Computed values

ordered Mg0.875Cd0.125O (space group R-3m); GGA-PBEsol; unit cell volume (hexagonal axes): 469.9 Å³; number of atoms in the cell: 48
Cr3Si-type Nb3Pt; GGA-PBEsol; unit cell volume: 134.8 Å³; number of formula units Z: 2; volume per atom: 16.85 Å³
RaSrHfO4 (space group C2/m); r²SCAN; unit cell volume (Z = 4): 461.7 Å³
Ag3Te (space group Pm-3m); optB86b-vdW; unit cell volume (4 atoms): 79.13 Å³
In2Ga3P3Te2Se (space group Pmm2); MACE-MPA-0 (machine-learned potential); unit cell volume (Z = 1): 292.1 Å³
HfZrTiO6 (space group P3m1); GGA-PBE; unit cell volume (Z = 1): 94.71 Å³; volume per atom: 10.52 Å³
Li2NiCuO4 (space group P2/m); GGA-PBEsol; unit cell volume (Z = 1): 68.07 Å³; volume per atom: 8.509 Å³
monoclinic bismuth iron molybdate; revPBE+D3 (remark: D3 may have made this false); unit cell volume: 1002 Å³; number of formula units Z: 4
Cu2Sn3 (space group R-3c); r²SCAN; unit cell volume (hexagonal axes): 630.7 Å³; number of formula units Z: 6; volume per atom: 21.02 Å³
Y3ScO6 (space group P3m1); GGA-PBEsol; unit cell volume (10 atoms): 126.6 Å³; volume per atom: 12.66 Å³
lithium aluminum diselenide (space group I-42d); r²SCAN; unit cell volume: 371.0 Å³; number of atoms in the cell: 16
ordered In0.5Ga0.5S (space group P3m1); r2SCAN+D3(BJ); unit cell volume: 285.6 Å³; number of atoms in the cell: 12
AgSb (space group I41/amd); r²SCAN; unit cell volume: 180.8 Å³; number of atoms in the cell: 8; volume per atom: 22.60 Å³
BaC8 (space group P6/mmm); r²SCAN; unit cell volume: 112.5 Å³; number of formula units Z: 1; volume per atom: 12.50 Å³
SbBP2 (space group P3m1); PET-MAD-S 1.6 (machine-learned potential); unit cell volume (4 atoms): 78.19 Å³
CuPbSiP3 (space group Cm); GGA-PBEsol; unit cell volume: 493.1 Å³; number of formula units Z: 4; volume per atom: 20.55 Å³